Q: What does DFT-r2SCAN give for TiRhSi (Pnma)?
A: The first-neighbor distance r(Rh–Si) is 2.38 Å and the first-neighbor distance r(Ti–Si) is 2.68 Å.

Q: What does rev-vdW-DF2 give for Mg$_{2}$ZnN$_{2}$ (100) (C2/m) (film thickness 4.6 Å)?
A: The work function is 4.18 eV.

Q: What does r²SCAN+rVV10 give for Na$_{6}$MgTi$_{3}$Si$_{2}$O$_{8}$(PO$_{4}$)$_{4}$ (P1)?
A: The modulus of rigidity (G) is 60 GPa and the elastic modulus is 150 GPa.

Task: estimate the DFT-r2SCAN result for CdInPTe (R3m).
Answer: E$_{f}$ -0.39 eV/atom

Q: What does DFT-r2SCAN give for Bi$_{2}$FeO$_{6}$ (001) (P4$_{2}$/mnm) (outermost layer half a plane of FeO$_{2}$, subsurface BiO$_{2}$)?
A: The surface energy σ is 0.43 J/m^2.

Task: estimate the DFT-r2SCAN result for CrB$_{3}$ (R$\bar{3}$m).
Answer: C11 607 GPa, C12 112 GPa, C13 78.8 GPa, C33 225 GPa, C44 219 GPa and C14 16.1 GPa

Q: What does r²SCAN with HSE06 band edges give for $\mathrm{C_{O}}$ in calcium metaphosphate (CaP$_{2}$O$_{6}$) (Cc) (4a site at (0.11, 0.1, 0.54))?
A: The ZPL energy for hole capture by the -1 charge state is 3.97 eV, the Franck–Condon relaxation energy on hole trapping by the -1 charge state is 2.26 eV, the avg. phonon energy (h⁺ capture at q = -1) is 52 meV, the lower bound on the electron–phonon coupling strength (Huang–Rhys S) for hole capture at defect charge -1 is 43.2, the classical barrier ΔE$_{b}$ for non-radiative hole capture in the -1 charge state is 0.32 eV and the luminescence peak if a centre of charge -1 captures a hole radiatively is 1.70 eV.

Q: What does DFT (LDA) give for CoNi$_{2}$Cu (P4/mmm)?
A: The N(E) within ~0.2 eV of E$_{F}$ is 0.825 states/eV per atom, the mean Fermi velocity ⟨v$_{F}$⟩ is 3.343 10⁵ m/s, the spin polarisation near the Fermi level is -55.48 % and the largest local magnetic moment (spin contribution) is 1.558 Bohr magnetons.